| formula | space group | theory | result |
|---|---|---|---|
| calcium bismuth vanadium oxide CaBi₆V₄O₂₀ | P1̄ | DFT (r2SCAN) | first-order pressure coefficient of the electronic gap -67.6 meV/GPa; computed derivative of the band gap with respect to ln V 3.32 eV; bulk modulus (K) 49.1 GPa |
| calcium platinum oxide CaPt₃O₆ | Cmmm | DFT (r2SCAN) | first-order pressure coefficient of the electronic gap 13.9 meV/GPa; computed derivative of the band gap with respect to ln V -2.87 eV; computed logarithmic volume derivative of the minimum direct bandgap -2.87 eV; bulk modulus (K) 206 GPa |
| potassium lead beryllium fluoride K₂PbBe₂F₈ | R3̄m | DFT (r2SCAN) | first-order pressure coefficient of the electronic gap 5.1 meV/GPa; computed derivative of the band gap with respect to ln V -0.25 eV; computed logarithmic volume derivative of the minimum direct bandgap -0.43 eV; bulk modulus (K) 49.6 GPa |
| SnSb4O12 | I4/mmm | DFT (r2SCAN) | first-order pressure coefficient of the electronic gap 60.4 meV/GPa; computed derivative of the band gap with respect to ln V -9.85 eV; computed logarithmic volume derivative of the minimum direct bandgap -10.5 eV; bulk modulus (K) 163 GPa |